DFT results

When Mn$_2$OSe [I-42d] is calculated with r2SCAN+rVV10, the largest atomic moment is 3.78 μB, the magnetisation is 0.00 T and the lead of parallel spins over the best other order is -250 meV per magnetic atom. When rhenium tetrabromide [Cmmm] is calculated with r2SCAN+rVV10, the largest atomic moment is 1.68 μB, the magnetisation is 0.00 T, the size of the spin polarisation at Fermi level is 0.0 % and the lead of parallel spins over the best other order is -19.3 meV per magnetic atom. We ran r2SCAN on Ti$_3$B$_2$ [P4/mbm] and found that its largest atomic moment is 0.87 μB, its magnetisation is 0.00 T, its size of the spin polarisation at Fermi level is 0.0 % and its lead of parallel spins over the best other order is -9 meV per magnetic atom. When ordered ZrMoI$_{2.5}$Cl$_{4.5}$ [P1] is calculated with r2SCAN+U, the largest atomic moment is 2.15 μB, the magnetisation is 0.00 T and the lead of parallel spins over the best other order is -112 meV per magnetic atom. When cubic double perovskite Sr$_2$NiIrO$_6$ is calculated with PBE, the largest atomic moment is 1.69 μB, the magnetisation is 0.47 T and the lead of parallel spins over the best other order is 30 meV per magnetic atom. We ran r2SCAN+U on LiCr$_2$F$_6$ [Pc] and found that its largest atomic moment is 3.11 μB, its magnetisation is 0.80 T and its lead of parallel spins over the best other order is 3 meV per magnetic atom. We ran r2SCAN on Mn$_2$Sn [P6$_3$/mmc] and found that its largest atomic moment is 4.04 μB, its magnetisation is 0.00 T, its size of the spin polarisation at Fermi level is 0.0 % and its lead of parallel spins over the best other order is -49 meV per magnetic atom. In experiments on it, the saturation magnetisation is 0.59 T (at liquid air temperature). When ScWF$_6$ [P4/m] is calculated with r2SCAN, the largest atomic moment is 1.40 μB, the magnetisation is 0.00 T and the lead of parallel spins over the best other order is -95 meV per magnetic atom. We ran r2SCAN on Li4Ni3F12 [R-3] (remark: the magnetic order is undecided) and found that its largest atomic moment is 1.73 μB, its magnetisation is 0.25 T and its lead of parallel spins over the best other order is 1 meV per magnetic atom. When ScMn2Pt4Ga [Cmmm] is calculated with PBE, the largest atomic moment is 3.75 μB, the magnetisation is 0.00 T, the size of the spin polarisation at Fermi level is 0.0 % and the lead of parallel spins over the best other order is -122 meV per magnetic atom. We ran r2SCAN on Eu5Nb4VO20 [I41/a] (remark: the magnetic order is undecided) and found that its largest atomic moment is 5.97 μB and its magnetisation is 0.91 T. We ran r2SCAN on ordered Mg$_{0.8}$Zn$_{0.2}$Zr [P4/mmm] and found that its largest atomic moment is 0.56 μB, its magnetisation is 0.00 T, its size of the spin polarisation at Fermi level is 0.0 % and its lead of parallel spins over the best other order is 0.0 meV per magnetic atom.